Simulation summary

- AlNbO4 (space group Pbcn): r²SCAN highest longitudinal-optic (LO) polar mode frequency 859 cm-1
- Cu2InBS4 (space group I-4): r²SCAN highest longitudinal-optic (LO) polar mode frequency 606 cm-1
- Ga3PSe3 (space group Pmn2_1): r²SCAN highest longitudinal-optic (LO) polar mode frequency 390 cm-1
- H-LaBO3 (space group P21/m): r²SCAN highest longitudinal-optic (LO) polar mode frequency 1384 cm-1
- NH4Be2(BO3)F2 (space group R3): r2SCAN and r2SCAN+rVV10 highest longitudinal-optic (LO) polar mode frequency 3562 cm-1